{"formula": "monoclinic Ga2S3", "sg": "Cc", "case": "electrons", "xc": "HSE06+SOC", "highest power factor normalised by the relaxation time at room temperature with a Seebeck coefficient of magnitude no less than 100 microvolts per K [×10¹⁰ W/(m K² s)]": 2.1, "highest power factor normalised by the relaxation time at 600 K with a Seebeck coefficient of magnitude no less than 100 microvolts per K [×10¹⁰ W/(m K² s)]": 17}
{"formula": "SrZrGe2O7", "sg": "C2", "case": "CB electrons", "xc": "r²SCAN+SOC", "maximum power factor divided by relaxation time at room temperature [×10¹⁰ W/(m K² s)]": 2.9, "maximum power factor divided by relaxation time at 600 K [×10¹⁰ W/(m K² s)]": 7.6, "maximum power factor divided by relaxation time at 900 K [×10¹⁰ W/(m K² s)]": 13}
{"formula": "orthorhombic barium silicide", "sg": "Pnma", "case": "CB electrons", "xc": "r²SCAN+SOC", "remark": "The undoped crystal's own electrons and holes change the coefficient by 10 μV/K or more up to 10¹⁸ per cm³ at 900 K, and the second set's often at heavier doping and lower temperature too. Those values hang on the gap, and on giving electrons and holes the same relaxation time. r2SCAN usually makes a gap too narrow. HSE06 gives these bands a gap of 1.28 eV", "maximum power factor divided by relaxation time at room temperature [×10¹⁰ W/(m K² s)]": 15, "maximum power factor divided by relaxation time at 600 K [×10¹⁰ W/(m K² s)]": 35, "maximum power factor divided by relaxation time at 900 K [×10¹⁰ W/(m K² s)]": 46}
{"formula": "CuAlSeS", "sg": "Cc", "case": "CB electrons", "xc": "HSE06+SOC", "highest power factor normalised by the relaxation time at room temperature with a Seebeck coefficient of magnitude no less than 100 microvolts per K [×10¹⁰ W/(m K² s)]": 1.8, "highest power factor normalised by the relaxation time at 600 K with a Seebeck coefficient of magnitude no less than 100 microvolts per K [×10¹⁰ W/(m K² s)]": 20}
{"formula": "BiAsTeSe2", "sg": "R3m", "case": "CB electrons", "xc": "r²SCAN+SOC", "remark": "The undoped crystal's own electrons and holes change the coefficient by 10 μV/K or more up to 10¹⁹ per cm³ at 600 K and up to 10¹⁹ at 900 K, and the second set's often at heavier doping and lower temperature too. Those values hang on the gap, and on giving electrons and holes the same relaxation time. r2SCAN usually makes a gap too narrow. HSE06 gives these bands a gap of 0.24 eV", "maximum power factor divided by relaxation time at room temperature [×10¹⁰ W/(m K² s)]": 3.9, "maximum power factor divided by relaxation time at 600 K [×10¹⁰ W/(m K² s)]": 12, "maximum power factor divided by relaxation time at 900 K [×10¹⁰ W/(m K² s)]": 31}
{"formula": "Ba2AlH7", "sg": "C2/c", "case": "hole transport", "xc": "r²SCAN+SOC", "maximum power factor divided by relaxation time at room temperature [×10¹⁰ W/(m K² s)]": 14, "maximum power factor divided by relaxation time at 600 K [×10¹⁰ W/(m K² s)]": 22, "maximum power factor divided by relaxation time at 900 K [×10¹⁰ W/(m K² s)]": 23}
{"formula": "BaSb2Xe5F22", "sg": "Fmmm", "case": "holes", "xc": "r²SCAN+SOC", "remark": "The holes are so heavy that they may hop rather than move in bands, which the calculation assumes", "maximum power factor divided by relaxation time at room temperature [×10¹⁰ W/(m K² s)]": 2.8, "maximum power factor divided by relaxation time at 600 K [×10¹⁰ W/(m K² s)]": 1.8, "maximum power factor divided by relaxation time at 900 K [×10¹⁰ W/(m K² s)]": 1.3}
{"formula": "Tb2O2Te (terbium oxide telluride)", "sg": "I4/mmm", "case": "CB electrons", "xc": "r²SCAN+SOC", "maximum power factor divided by relaxation time at room temperature [×10¹⁰ W/(m K² s)]": 11, "maximum power factor divided by relaxation time at 600 K [×10¹⁰ W/(m K² s)]": 23, "maximum power factor divided by relaxation time at 900 K [×10¹⁰ W/(m K² s)]": 34}